SrMgGe$_{2}$O$_{6}$ in C2/c, No. 15 by r2SCAN meta-GGA -> Fröhlich coupling constant α for electrons 2.06, electron polaron binding energy E$_{p}$ 127 meV, polaron mass for electrons 0.59 m₀, mean polar LO phonon energy 60 meV
Ga$_{2}$Al$_{2}$PSb$_{3}$ in P3m1, No. 156 by TASK -> hole effective mass m$_{h}$* harmonically averaged over directions 0.200 m₀
GdErAg$_{2}$S$_{4}$ in Cmm2, No. 35 by r2SCAN shifted to the HSE06 gap (remark: 4f levels left out) -> computed onset energy in excess of the band gap E$_{g}$ 0.56 eV, threshold energy for direct absorption of 10 per micrometer 3.19 eV, α$_{direct}$ at λ = 589 nm 0.00 per μm, ideal solar cell efficiency for a 0.5 μm thick absorber with direct absorption only 5.8 %
vertical ZrSSe/SnS heterostructure of monolayers by r2SCAN+rVV10 with HSE06 band edges (remark: unreliable, as it has next to no gap; this method failed a lab check: barrier for holes) -> valence band offset E$_{v}$(SnS) − E$_{v}$(ZrSSe) 0.922 eV
KMo$_{6}$O$_{12}$ in I4/m, No. 87 by HSE06 hybrid DFT -> ΔH$_{f}$ -1.92 eV atom⁻¹
Mg$_{4}$RuIrGe$_{2}$ in P$\bar{6}$m2, No. 187 by r2SCAN meta-GGA -> imaginary part of the interband dielectric function at 3 eV 8.3, imaginary part of the interband dielectric function at 5 eV 9.3
La5CuZn4 in P4/mmm by r2SCAN meta-GGA -> imaginary part of the interband dielectric function at 0.5 eV 44, imaginary part of the interband dielectric function at 0.75 eV 29, imaginary part of the interband dielectric function at 1 eV 27, imaginary part of the interband dielectric function at 1.25 eV 29, imaginary part of the interband dielectric function at 1.5 eV 27, imaginary part of the interband dielectric function at 2 eV 20
Y$_{4}$CoAu in P$\bar{1}$, No. 2 by r2SCAN meta-GGA -> mean atomic volume 26.0 Å³/atom